compound & space group & theory & N_5d(EF) of La in states/(eV·La atom) & N_4f(EF) of La in states/(eV·La atom) & N_5s(EF) of In in states/(eV·In atom) & N_5p(EF) of In in states/(eV·In atom) \\
\hline
In2La & #227 & r²SCAN & 1.04 & 0.082 & 0.026 & 0.36 \\